First-principles data

SrCl₂ (111)/LiB₃O₅ (210) heterostructure
functional: r2SCAN+rVV10 with HSE06 band edges
VBM of SrCl₂ relative to LiB₃O₅: 1.13 eV
CBM of SrCl₂ relative to LiB₃O₅: -0.65 eV

CuGaSe₂ (110)/ZnSnP₂ (110) heterostructure
functional: r2SCAN+rVV10 with dielectric-dependent hybrid r2SCAN band edges
remark: not checked against measurements
VBM of CuGaSe₂ relative to ZnSnP₂: 0.13 eV
CBM of CuGaSe₂ relative to ZnSnP₂: -0.34 eV

LiCl (100)/TbNiSb (110) heterostructure
functional: r2SCAN+rVV10 with HSE06 band edges
remark: 4f levels left out
VBM of LiCl relative to TbNiSb: -4.82 eV
CBM of LiCl relative to TbNiSb: 2.62 eV

SrS (100)/Si (100) heterostructure
functional: r2SCAN+rVV10 with HSE06 band edges
VBM of SrS relative to Si: -2.07 eV
CBM of SrS relative to Si: 0.229 eV